Simulation summary

Br5 Cs2 I1 Zr1 in I4mm was studied in SevenNet-l3i5 (machine-learned potential), where its modulus of rigidity (Hill average) equals 3.98 GPa, its Hill-averaged Young's modulus equals 10.39 GPa, its elastic stiffness coefficient c11 equals 14.88 GPa, its elastic stiffness coefficient c12 equals 5.01 GPa, its elastic stiffness coefficient c13 equals 6.74 GPa and its elastic stiffness coefficient c33 equals 12.74 GPa.
Within PET-OMat-S+D3(BJ) (machine-learned potential), In2 P1 Sb1 in C2 is found to have a modulus of rigidity (Hill average) of 24.25 GPa, a Hill-averaged Young's modulus of 62.58 GPa, a Voigt-Reuss-Hill Poisson ratio ν_VRH of 0.291, a Vickers hardness HV from an empirical formula of 3.661 GPa, a polycrystalline longitudinal sound velocity of 3.935 km/s and a transverse sound velocity vt of the polycrystalline aggregate of 2.138 km/s.
Hf1 N1 W1 in P4/nmm was studied in r²SCAN (remark: doubtful), where its modulus of rigidity (Hill average) equals 160.0 GPa, its Hill-averaged Young's modulus equals 404.2 GPa, its elastic stiffness coefficient c44 equals 141.4 GPa, its Voigt-Reuss-Hill Poisson ratio ν_VRH equals 0.263, its polycrystalline longitudinal sound velocity equals 5.620 km/s and its transverse sound velocity vt of the polycrystalline aggregate equals 3.187 km/s.
Within MACE-MPA-0 (machine-learned potential), Pd2 Rb4 S3 Se1 in Cm is found to have a modulus of rigidity (Hill average) of 12.94 GPa, a Hill-averaged Young's modulus of 33.79 GPa, a highest Γ-point phonon frequency of the simulation cell of 308.3 cm⁻¹, a ΔE_mix vs. Immm Rb2PdS2 and Immm Rb2PdSe2 of 2.730 meV per atom, a Voigt-Reuss-Hill Poisson ratio ν_VRH of 0.306 and a polycrystalline longitudinal sound velocity of 3.275 km/s.
Mg2 Pb2 Se3 Sn2 Te3 in Pc (2/2 superlattice) was studied in PET-OMat-S (machine-learned potential), where its modulus of rigidity (Hill average) equals 18.47 GPa, its Hill-averaged Young's modulus equals 47.54 GPa, its Voigt-Reuss-Hill Poisson ratio ν_VRH equals 0.287, its polycrystalline longitudinal sound velocity equals 3.156 km/s, its transverse sound velocity vt of the polycrystalline aggregate equals 1.725 km/s and its Debye temperature derived from elastic moduli equals 185.5 K.
Cs2HgGeCl6 in Fm-3m was studied in PET-MAD-S 1.6 (machine-learned potential), where its modulus of rigidity (Hill average) equals 13.29 GPa, its Hill-averaged Young's modulus equals 34.95 GPa, its elastic stiffness coefficient c11 equals 49.32 GPa, its elastic stiffness coefficient c12 equals 22.48 GPa, its elastic stiffness coefficient c44 equals 13.21 GPa and its Voigt-Reuss-Hill Poisson ratio ν_VRH equals 0.315.
Li2MgI4 in C2/m was studied in PET-OMat-S (machine-learned potential), where its modulus of rigidity (Hill average) equals 6.88 GPa, its Hill-averaged Young's modulus equals 17.63 GPa, its Voigt-Reuss-Hill Poisson ratio ν_VRH equals 0.281, its polycrystalline longitudinal sound velocity equals 2.445 km/s, its transverse sound velocity vt of the polycrystalline aggregate equals 1.350 km/s and its Debye temperature derived from elastic moduli equals 137.9 K.
Within MACE-MPA-0+D3(BJ) (machine-learned potential), AgH2OCl in Pmma is found to have a modulus of rigidity (Hill average) of 4.26 GPa, a Hill-averaged Young's modulus of 12.29 GPa, a Voigt-Reuss-Hill Poisson ratio ν_VRH of 0.442, a polycrystalline longitudinal sound velocity of 3.272 km/s, a transverse sound velocity vt of the polycrystalline aggregate of 1.053 km/s and a Debye temperature derived from elastic moduli of 148.3 K.